First-principles data

PBEsol predicts that CsAgS3 (C2/c) has a cell volume V (20 atoms) of 536.4 Å³ and a volume per atom of 26.82 Å³.

WC gives cubic perovskite barium metastannate a cell volume V of 71.65 Å³ and a number of atoms in the cell of 5.

PBE gives Pb2TiNbO6 (P4/mmm) a cell volume V of 130.9 Å³ and a number of formula units Z of 1.

r²SCAN+D3(BJ) predicts that AlSbSe (P21/m) has a cell volume V (6 atoms) of 175.7 Å³.

r2SCAN predicts that Ru3Si (P4/mmm) has a cell volume V (Z = 4) of 208.0 Å³.

r²SCAN+rVV10 gives C22H34I6N2Pd2 (P-1) a cell volume V (Z = 1) of 768.9 Å³.

PBEsol gives Hf3TiRh4Si4 (Pm) a cell volume V of 181.1 Å³, a number of atoms in the cell of 12 and a volume per atom of 15.09 Å³.

PBEsol predicts that Y2RhNi (P4/mmm) has a cell volume V (Z = 1) of 75.91 Å³ and a volume per atom of 18.98 Å³.

PET-OMat-S (machine-learned potential) predicts that In4ScAlN6 (P3m1) has a cell volume V of 178.9 Å³, a number of formula units Z of 1 and a volume per atom of 14.91 Å³.

SevenNet-0 (machine-learned potential) gives YSc2In3S6 (C2/m) a cell volume V (24 atoms) of 577.7 Å³ and a volume per atom of 24.07 Å³.

SevenNet-l3i5 (machine-learned potential) predicts that V4GaS8 (F-43m) has a cell volume V of 920.4 Å³ and a number of atoms in the cell of 52.

PET-OMAD-S (machine-learned potential) gives Pd3MgIn2 (P-3m1) a cell volume V (Z = 1) of 99.61 Å³ and a volume per atom of 16.60 Å³.

r2SCAN gives Sr3Zn3Ge2 (Cmcm) a cell volume V (Z = 4) of 840.3 Å³.

BLYP predicts that K2Ba2SbBi (P4mm) has a cell volume V of 327.3 Å³ and a number of atoms in the cell of 6.

PET-MAD-S 1.6+D3(BJ) (machine-learned potential) predicts that GaAl2P3 (P3m1) has a cell volume V (Z = 1) of 120.8 Å³.

PBEsol predicts that Ca3Ga2As4 (C2/c) has a cell volume V (Z = 4) of 852.3 Å³ and a volume per atom of 23.68 Å³.

vdW-DF-cx gives beta-Ga2O3 (C2/m) a cell volume V (Z = 4) of 216.0 Å³ and a volume per atom of 10.80 Å³.

r2SCAN gives Pb2CuF6 (Cmcm) a cell volume V of 522.4 Å³ and a number of formula units Z of 4.

r2SCAN predicts that CsNbO2F2 (Pc) has a cell volume V (Z = 2) of 204.4 Å³.

PBE predicts that Pd (Fm-3m) has a cell volume V (4 atoms) of 61.22 Å³ and a volume per atom of 15.31 Å³.

MACE-MPA-0 (machine-learned potential) gives HfZrTi2O8 (P2) a cell volume V of 158.2 Å³ and a number of formula units Z of 1.

r²SCAN+U predicts that Cs2Mg3VF12 (C2/m) has a cell volume V (Z = 2) of 549.7 Å³.

rigid-ion Morse (force field) predicts that TiGeO4 (Cmmm) has a cell volume V of 119.1 Å³ and a number of formula units Z of 2.

r2SCAN gives VMoNi2 (P4/mmm) a cell volume V (Z = 1) of 48.92 Å³.

LDA predicts that CoMoN2 (P63mc) has a cell volume V of 75.62 Å³ and a number of atoms in the cell of 8.

r2SCAN predicts that Ca2Mg3Au2Ga (Cm) has a cell volume V (Z = 2) of 362.9 Å³ and a volume per atom of 22.68 Å³.

TM predicts that GeSiC2 (P-4m2) has a cell volume V of 43.96 Å³ and a number of formula units Z of 1.

PBEsol gives Ta3Co3Cu4 (P3m1) a cell volume V of 133.9 Å³ and a number of formula units Z of 1.

r2SCAN gives ZrIrSi (P21/m) a cell volume V (Z = 6) of 289.0 Å³.

r2SCAN predicts that Ca4CuIn3 (P4/mmm) has a cell volume V (8 atoms) of 214.1 Å³ and a volume per atom of 26.76 Å³.

PET-OMAD-S+D3(BJ) (machine-learned potential) gives Al5P3As2 (R3m) a cell volume V (hexagonal axes) of 625.3 Å³ and a number of formula units Z of 3.

r2SCAN gives zinc blende aluminium arsenide a cell volume V (8 atoms) of 183.1 Å³.